First-principles data

| Formula | Space group | Functional | Result |
|---|---|---|---|
| Rh3Sn | P63/mmc | PET-OMat-S (machine-learned potential) | unit-cell volume (Z = 2) 124.6 Å³ |
| Mo2ReS6 | P3m1 | PBE+D3(BJ) | conventional cell volume (Z = 1) 154.3 Å³; volume per atom 17.14 Å³ |